Simulation summary

intermetallic BaPd$_2$Bi$_2$ (I4/mmm) | r²SCAN+rVV10 | average partial charge on barium by Bader partitioning 1.30 e | average partial charge on palladium by Bader partitioning -0.55 e | average partial charge on bismuth by Bader partitioning -0.10 e
Cs2NaP (P63/mmc) | vdW-DF3-opt2 | E$_f$ -0.31 eV/atom
BaSr$_3$Ti$_4$O$_{12}$ (barium strontium titanium oxide) (P4/mmm), holes | HSE06+SOC | thermopower at 300 K for a doping level of 1e+18 cm⁻³ 709 μV K⁻¹ | thermopower at 300 K for a doping level of 1e+19 cm⁻³ 511 μV K⁻¹ | thermopower at 300 K for a doping level of 1e+20 cm⁻³ 317 μV K⁻¹ | thermopower at 300 K for a doping level of 1e+21 cm⁻³ 140 μV K⁻¹
Mg$_2$AsN$_3$ (Cmc2$_1$), N on the As site ($\mathrm{N_{As}}$) | r²SCAN with HSE06 band edges | trap depth E$_c$ − E$_t$ (3+/4+) 4.06 eV | trap level E$_t$ − E$_v$ (0/+) 1.51 eV | trap depth E$_c$ − E$_t$ (0/+) 2.59 eV | trap level E$_t$ − E$_v$ (-/0) 3.04 eV | trap depth E$_c$ − E$_t$ (-/0) 1.06 eV
Rh$_6$SnSb (rhodium tin antimonide) (Fm-3m) | PBEsol | average DOS within approximately ±0.4 eV of the Fermi level 0.987 states/eV per atom
wurtzite-stannite Cu$_2$HgGeS$_4$, missing S atom ($\mathrm{V_{S}}$), Wyckoff site 2a, x = 0, y = 0.34, z = 0.09 | HSE06 | trap level E$_t$ − E$_v$ (-/0) 1.15 eV | trap depth E$_c$ − E$_t$ (-/0) 0.03 eV
Te$_2$SO$_7$ (Pmn2$_1$) | r²SCAN and r²SCAN+rVV10 (remark: signs depend on the cell's orientation) | electronic contribution to the Pockels coefficient r$_{33}$ -2.14 pm/V | electronic contribution to the Pockels coefficient r$_{23}$ -1.21 pm/V | electronic contribution to the Pockels coefficient r$_{13}$ 0.37 pm/V | electronic contribution to the Pockels coefficient r$_{42}$ -1.16 pm/V | electronic contribution to the Pockels coefficient r$_{51}$ 0.38 pm/V
intermetallic LaYScMg (F-43m) | r2SCAN | unscreened Drude plasma energy 2.71 eV | lowest volume plasmon energy E$_p$ 11.43 eV | plasmonic quality factor −ε$_1$/ε$_2$ at 633 nm 0.19 | solar absorptivity of the opaque material 40 % | visible transmittance T$_{vis}$ at a film thickness of 10 nm 26 % | absorptive part ε$_2$ of the interband dielectric function averaged from 800 to 2500 nm 36
Ta3W2Mo (Cmm2) | MACE-MPA-0 (machine-learned potential) | E$_f$ -0.06 eV/atom
CaCTeO$_5$ (Pbca), (011)-oriented surface, outermost layer Ca, subsurface CaTeO | r2SCAN | bulk CBM minus lowest unoccupied surface-state energy 0.39 eV | isotropic part of the surface stress tensor (positive for tension) 0.2 N/m
Sr$_2$CaI$_6$ (strontium calcium iodide), two-dimensional (2D) nanosheet | r2SCAN | EA 2.53 eV
In$_3$Al$_3$B$_2$N$_8$ (Cmm2), Sn-for-In substitution ($\mathrm{Sn_{In}}$) (site 2 of 2), 1 in every 6 substituted | r2SCAN | computed maximum gap around the Fermi energy 0.434 eV | computed HOMO-LUMO gap 0.138 eV
Pt3CuB (R-3m) | r2SCAN | copper electric field gradient (V$_{zz}$) 2.58 ×10²¹ V/m² | EFG asymmetry parameter η at the Cu site 0.00 | Cu quadrupolar coupling constant C$_Q$ (absolute value) 13.7 MHz | Cu NQR frequency ν$_{NQR}$ (highest line) 6.86 MHz | EFG asymmetry parameter η at the B site 0.00
RhPdSn4 (P4/mmm) | r2SCAN | ε$_1$ at 633 nm -0.46 | dielectric loss factor ε″ at 633 nm wavelength 24
FeGaV3Se8 (R3m) | r2SCAN | bulk modulus B 58 GPa
LaPtAl$_2$Ge (lanthanum platinum aluminum germanide) (I4mm) | r2SCAN | CIELAB lightness L* 78 | a* -1 | CIELAB b* (+ yellow, − blue) 2 | CIELAB chroma 2
intermetallic LaYPd$_2$Ga$_2$ (P-3m1) | r2SCAN | optical reflectivity R at 450 nm 36 % | optical reflectivity R at 550 nm 45 % | optical reflectivity R at 633 nm 55 % | optical reflectivity R at 650 nm 58 %
Sc$_3$BO$_6$ (Cmc2$_1$) | r2SCAN | volume 10.1 Å^3/atom
C$_5$H$_7$N$_3$OS$_2$ (P-1) | r²SCAN+rVV10 | H–N nearest-neighbor distance 1.05 Å | C–H nearest-neighbor distance 1.09 Å | C–O nearest-neighbor distance 1.23 Å | C–N nearest-neighbor distance 1.30 Å | C–S nearest-neighbor distance 1.73 Å
cubic tristrontium aluminate | r²SCAN+rVV10 | magnetic moment 0.00 Bohr magnetons per atom
K$_2$Zn$_3$SnAs$_4$ (potassium zinc tin arsenide) (Cm) | r²SCAN+rVV10 | Zn–As nearest-neighbor distance 2.39 Å | Sn–As nearest-neighbor distance 2.61 Å | K–As nearest-neighbor distance 3.23 Å
cupric oxide (Cccm) | HSEsol | computed min. direct gap 2.67 eV | ρ$_{calc}$ 6.94 g/cm3 | formation energy ΔE$_{cp}$ relative to the most competing phases 79 meV/atom [measured: CuO (C2/c): density 6.45 g/cm³ (298 K)]
Sr2ScReO6 (P21/c) | r²SCAN shifted to the HSE06 gap | refractive index (589 nm, 35° from c) 0.53 | refractive index for 589 nm light polarised at an angle of 36° to the a-axis 1.44 | real part of the refractive index at 589 nm with the electric field 45° off the b axis 2.58
KBaHI$_2$ (P4/nmm) | r²SCAN+rVV10 | convex hull distance ΔE$_{hull}$ 27 meV/atom | cohesive energy 3.21 eV/atom | ρ$_{calc}$ 4.20 g/cm3 | formation energy E$_f$ calculated with spin–orbit coupling (SOC) -1.521 eV/atom
wurtzite beryllium selenide, electrons as charge carriers | HSE06+SOC | thermopower at 300 K for a doping level of 1e+18 cm⁻³ -537 μV K⁻¹ | thermopower at 300 K for a doping level of 1e+19 cm⁻³ -349 μV K⁻¹ | thermopower at 300 K for a doping level of 1e+20 cm⁻³ -202 μV K⁻¹ | thermopower at 300 K for a doping level of 1e+21 cm⁻³ -82 μV K⁻¹
LuB3O6 (Cc) | r2SCAN | E$_f$ -2.89 eV/atom
intermetallic MgY$_2$Zn (Fm-3m) | HSE06 (remark: without LO-TO splitting) | top zone-centre optical mode 232 cm-1
brucite magnesium hydroxide | r²SCANh | E$_f$ -1.89 eV/atom [measured: formation enthalpy -223.9 kcal/mol, or -1.942 eV/atom (brucite, 298 K)]
Sr$_3$Si$_2$P$_4$ (C2/c) | r²SCAN+rVV10 | elastic constant C$_{11}$ 106 GPa | elastic constant C$_{12}$ 42.9 GPa | elastic constant C$_{13}$ 20.2 GPa | elastic constant C$_{22}$ 104 GPa | elastic constant C$_{23}$ 17.2 GPa | elastic constant C$_{33}$ 115 GPa
SrAl$_2$(PO$_4$)$_2$F$_2$ (P2$_1$2$_1$2$_1$), at a temperature of 600 K | r2SCAN | median mean free path of heat carriers 2.5 nm | median group velocity v$_g$ of the heat carriers 2.0 km s⁻¹ | median lifetime of the phonons responsible for heat conduction 1.2 ps
intermetallic Pd$_3$Pt$_2$Au$_2$ (P-1) | r2SCAN | ρλ along the worst axis 11.9 ×10⁻¹⁶ Ω m² | charge-current spin polarization P$_j$ 21 %
Cs$_2$CoVSe$_4$ (cesium cobalt vanadium selenide) (Fddd) | r²SCAN+rVV10 | magnetic moment 0.00 Bohr magnetons per atom